Simulation summary

a photovoltaic cell's simulation (drift-diffusion, with HSE06's gap and AMSET on r²SCAN's bands) gives AsNSr3 (space group Pnma, #62) (light: sun, lifetime: 1, gap: HSE06, bands: semilocal) a solar cell efficiency of 14.3 %, a PV cell open circuit voltage under solar irradiation of 0.86 V, a short-circuit current per unit incident power under solar illumination of 216 mA/W and a fill factor under solar illumination of 77 %.